{"compound": "Cu2K2O9Se3", "space_group": "P21/c", "system": "temperature: 300", "method": "r2SCAN+U", "share of the heat-carrying phonons' scattering that is by four-phonon collisions at 300 K by the Boltzmann equation in r2SCAN+U [%]": 16.0, "free path beyond which half of the heat is carried at 300 K by the Boltzmann equation in r2SCAN+U [nm]": 10.1}